Formula & Symmetry & Method & Remark & Result \\
\hline
tetragonal Y$_{3}$Pd$_{2}$Cd & P4/mmm, #123 & r2SCAN meta-GGA & - & cell volume (6 atoms) 137.5 Å³ \\
rhombohedral SnGe & R$\bar{3}$m, #166 & DFT (PBE) & - & cell volume (hexagonal axes) 364.5 Å³; number of atoms in the cell 12 \\
monoclinic Sr$_{2}$CaNbO$_{6}$ & C2/m, #12 & MACE-MPA-0 (machine-learned potential) & - & cell volume 296.8 Å³; number of formula units Z 2 \\
Li4NBr & P-43m & PET-OMat-S (machine-learned potential) & - & cell volume 124.4 Å³; number of atoms in the cell 6 \\
monoclinic Si & C2/m, #12 & DFT-LDA & - & cell volume (16 atoms) 325.0 Å³ \\
Zr4O2SbS & P-6m2 & r2SCAN+SOC & - & cell volume 129.8 Å³; number of formula units Z 1; volume per atom 16.22 Å³ \\
monoclinic La$_{4}$TiPS$_{2}$ & P2/m, #10 & HSE06 hybrid DFT & - & cell volume 222.1 Å³; number of formula units Z 1; volume per atom 27.76 Å³ \\
AgSn2Se3 & Immm & PET-OMat-S (machine-learned potential) & - & cell volume (Z = 2) 301.1 Å³ \\
tetragonal RuIr$_{2}$Cu & P4/mmm, #123 & HSE06 hybrid DFT & - & cell volume 53.25 Å³; number of formula units Z 1 \\
rhombohedral In$_{4}$BSb$_{5}$ & R3m, #160 & DFT (PBEsol) & - & cell volume (hexagonal axes, 30 atoms) 937.1 Å³; volume per atom 31.24 Å³ \\
orthorhombic HfMoGe & Pnma, #62 & r2SCAN meta-GGA & - & cell volume 204.9 Å³; number of atoms in the cell 12 \\
Sc6AlGaO2 & Fmmm & r2SCAN meta-GGA & - & cell volume 678.7 Å³; number of atoms in the cell 40 \\
inverse spinel CoFe$_{2}$O$_{4}$ & Imma, #74 & PBE+D3 & D3 may have made this false & cell volume (28 atoms) 285.3 Å³; volume per atom 10.19 Å³ \\
orthorhombic GeO & Imm2, #44 & optPBE-vdW & - & cell volume (8 atoms) 166.3 Å³ \\
orthorhombic BaSrCu$_{3}$O$_{5}$ & Amm2, #38 & r2SCAN+rVV10 & - & cell volume 277.7 Å³; number of atoms in the cell 20 \\
rhombohedral TiZrSnS$_{6}$ & R3, #146 & r2SCAN+rVV10 & - & cell volume (hexagonal axes, Z = 3) 591.3 Å³ \\
monoclinic Pt$_{3}$CoSi$_{4}$ & P2$_{1}$/m, #11 & DFT (PBEsol) & - & cell volume (Z = 2) 223.7 Å³ \\
cubic LiNbRuSi & F$\bar{4}$3m, #216 & DFT-LDA & - & cell volume 210.1 Å³; number of atoms in the cell 16 \\
anticuprite Cd(CN)$_{2}$ & - & r2SCAN meta-GGA & - & cell volume (Z = 2) 263.3 Å³ \\
CsCl-type MgPd & - & WC & - & cell volume (Z = 1) 31.41 Å³ \\
hexagonal TiCoGe & P$\bar{6}$2m, #189 & PET-OMat-S (machine-learned potential) & - & cell volume 123.9 Å³; number of formula units Z 3 \\
monoclinic Cu$_{2}$VO$_{3}$(PO$_{4}$) & Cm, #8 & DFT (PBEsol) & - & cell volume (22 atoms) 269.1 Å³ \\
triclinic NiW$_{23}$N$_{48}$ & P1, #1 & r2SCANh & - & cell volume (72 atoms) 1478 Å³ \\
monoclinic InBiSe$_{4}$ & P2/c, #13 & MACE-MPA-0 (machine-learned potential) & - & cell volume (Z = 2) 382.1 Å³ \\
Au2CuGa & P4/mmm & DFT (PBEsol) & - & cell volume (4 atoms) 60.63 Å³; volume per atom 15.16 Å³ \\
KMnF4 & I-4 & DFT (PBE) & - & cell volume (36 atoms) 623.2 Å³ \\
monoclinic Sc$_{4}$AlN$_{5}$ & C2/m, #12 & SevenNet-0 (machine-learned potential) & - & cell volume 217.8 Å³; number of formula units Z 2; volume per atom 10.89 Å³ \\
zincblende CdSe & - & DFT (PBEsol) & - & cell volume 226.4 Å³; number of formula units Z 4; volume per atom 28.30 Å³ \\
Cs11Be3Ge4F13 & R3 & r2SCAN meta-GGA & - & cell volume (hexagonal axes) 2440 Å³; number of atoms in the cell 93 \\
orthorhombic PbSbNO$_{2}$ & Ima2, #46 & DFT-LDA & - & cell volume 271.0 Å³; number of atoms in the cell 20 \\
tetragonal Zr$_{2}$CuIn & P4/mmm, #123 & r2SCAN meta-GGA & - & cell volume 77.92 Å³; number of atoms in the cell 4 \\
Sr3Ni2Ge3 & Cmcm & r2SCAN meta-GGA & - & cell volume 737.9 Å³; number of formula units Z 4 \\